Simulation summary

Q: What does r²SCAN give for monoclinic LaPt2Ge2 (P2_1/c, no. 14)?
A: The net magnetic moment is 0.00 μB per formula unit.

Task: estimate the r2SCAN+D4 result for (HClO)(Cl2O) (P21).
Answer: net magnetic moment 0.00 μB per formula unit

Task: estimate the HSE06 result for SrCaRe2O6 (Pmc2_1, no. 26).
Answer: net magnetic moment 0.00 μB per formula unit

Task: estimate the HSE06 result for Zn3N2 (Ia-3, no. 206).
Answer: net magnetic moment 0.00 μB per formula unit

Q: What does r²SCAN give for V3Co4Zn (R-3m, no. 166) (remark: another spin order may be lower)?
A: The net magnetic moment is 5.00 μB per formula unit.

Q: What does r2SCAN+rVV10 give for Pd2Ag4Au3 (Cm)?
A: The net magnetic moment is 0.00 μB per formula unit.

Task: estimate the r2SCAN+rVV10 result for Co(SCN)2 (C2/m) (remark: the magnetic order is undecided).
Answer: net magnetic moment 0.00 μB per formula unit

Task: estimate the LDA result for BaAg2IrF8 (P2/m) (remark: doubtful: the smearing may have much effect on the result).
Answer: net magnetic moment 0.24 μB per formula unit

Q: What does GGA-PBE give for Mn2IrPt (P4/mmm, no. 123)?
A: The net magnetic moment is 0.00 μB per formula unit.

Task: estimate the vdW-DF-cx result for Hg3Ga2Te5Br2 (Amm2, no. 38).
Answer: net magnetic moment 0.00 μB per formula unit

Q: What does r2SCAN+rVV10 give for IrO(NO3)2 (Cmcm, no. 63) (remark: the magnetic order is undecided)?
A: The net magnetic moment is 0.12 μB per formula unit.

Q: What does r²SCAN give for Bi3ScO6 (Ia-3, no. 206)?
A: The net magnetic moment is 0.00 μB per formula unit.

Q: What does r²SCAN give for Th2Ti4H13 (R3)?
A: The net magnetic moment is 0.00 μB per formula unit.

Q: What does r2SCAN+rVV10 give for alpha-Sr3(PO4)2?
A: The net magnetic moment is 0.00 μB per formula unit.

Task: estimate the r²SCAN result for Sc4MgC2Sb (P-6m2, no. 187).
Answer: net magnetic moment 0.00 μB per formula unit

Q: What does r²SCAN give for infinite-layer LaNiO2?
A: The net magnetic moment is 0.00 μB per formula unit.

Task: estimate the r2SCAN+rVV10 result for Ba3Bi2O (Pbam, no. 55).
Answer: net magnetic moment 0.00 μB per formula unit

Q: What does AM05 give for Mo2CrN (P63/mmc) (remark: another spin order may be lower)?
A: The net magnetic moment is 1.18 μB per formula unit.

Q: What does r²SCAN give for Sc3In2B4 (P-3m1, no. 164)?
A: The net magnetic moment is 0.00 μB per formula unit.

Q: What does r2SCAN+U give for CuNi4O5 (I4/m, no. 87)?
A: The net magnetic moment is 0.00 μB per formula unit.

Q: What does r²SCAN give for CrMn2Zn (Fm-3m)?
A: The net magnetic moment is 4.06 μB per formula unit.

Q: What does r²SCAN give for Sr2Pt2Au (Immm, no. 71)?
A: The net magnetic moment is 0.00 μB per formula unit.

Task: estimate the HSE06 result for AcSeF (P4/nmm).
Answer: net magnetic moment 0.00 μB per formula unit

Task: estimate the r2SCAN+rVV10 result for La2ZnS4 (Pnma, no. 62).
Answer: net magnetic moment 0.00 μB per formula unit

Task: estimate the GGA-PBEsol result for CrFeSeTe (P3m1) (remark: another spin order may be lower).
Answer: net magnetic moment 4.00 μB per formula unit

Q: What does r²SCAN give for gamma′-V2O5?
A: The net magnetic moment is 0.00 μB per formula unit.

Q: What does r2SCAN+rVV10 give for GdBi10CrGe12Te36 (C2, no. 5) (remark: the magnetic order is undecided)?
A: The net magnetic moment is 10.00 μB per formula unit.

Task: estimate the rev-vdW-DF2 result for Ge9Te (Cmc2_1, no. 36).
Answer: net magnetic moment 0.00 μB per formula unit

Task: estimate the r²SCAN result for HfSi2N4 (Cmce, no. 64).
Answer: net magnetic moment 0.00 μB per formula unit

Q: What does HSE06 give for Nd2Pd2O5 (P42/m) (remark: 4f moments left out)?
A: The net magnetic moment is 0.00 μB per formula unit.

Task: estimate the r2SCAN+U result for MnMo2O7 (C2/m, no. 12).
Answer: net magnetic moment 0.00 μB per formula unit

Task: estimate the r2SCAN+D4 result for Y4As3 (I-43d, no. 220) (remark: the magnetic order is undecided).
Answer: net magnetic moment 2.01 μB per formula unit